crystal, symmetry, theory, result
AlGa2P2As, Cm, DFT (PBEsol), unit cell volume (Z = 2) 252.5 Å³
WTa3HfC5, Imm2, DFT (PBEsol), unit cell volume (20 atoms) 220.6 Å³
C4H3OsO4P, Cc, rVV10, unit cell volume 743.9 Å³; number of atoms in the cell 52
Ti5Nb2, C2/c, r2SCAN meta-GGA, unit cell volume 491.1 Å³; number of atoms in the cell 28
Bi3SnPt, C2/m, r²SCAN+rVV10, unit cell volume (Z = 4) 571.6 Å³
beta-molybdenum monoboride, -, r2SCAN meta-GGA, unit cell volume (8 atoms) 82.40 Å³
TlAgTe, P-6m2, r2SCAN meta-GGA, unit cell volume (3 atoms) 92.94 Å³
Al3PdCo2Zr3, P-62m, PET-OMat-S (machine-learned potential), unit cell volume (Z = 1) 148.5 Å³
SiGe, Imm2, PET-OMat-S (machine-learned potential), unit cell volume 263.3 Å³; number of formula units Z 6
ZnCo4Sc3, R-3m, r2SCAN meta-GGA, unit cell volume (hexagonal axes) 334.7 Å³; number of atoms in the cell 24
RhTlSe2, R-3m, r2SCAN meta-GGA, unit cell volume (hexagonal axes) 273.8 Å³; number of formula units Z 3; volume per atom 22.82 Å³
ZnCd2MgTe4, P-42m, PET-OMAD-S (machine-learned potential), unit cell volume 258.9 Å³; number of formula units Z 1; volume per atom 32.37 Å³